Computed values

| Formula | Symmetry | System | Functional | Magnetic moment per atom [μB/atom] |
|---|---|---|---|---|
| RuLaBa2O6 | R-3, #148 | +1.6% uniaxial strain along [1-100] | DFT-r2SCAN | 0.30 |
| Ta3PuRb2O12 | R-3m, #166 | - | r2SCAN+U | 0.00 |